DFT results

crystal	symmetry	theory	ratio of the lowest phonon gap's upper edge to its lower (1 if there is no gap) by a learned potential	zero-point energy by a learned potential [meV per atom]	vibrational entropy at 298 K by a learned potential [J/(mol K)]
Bi₂MnHfS₆	No. 12	PET-OMat, harmonic, on a structure that the potential relaxed and DFT didn't	1.07	30.6	364